Calculated properties

With r²SCAN, we obtain for rhombohedral Sr₂InRh₃O₈ [R3m] an isochoric specific heat at 298 K of 0.375 J/(g K).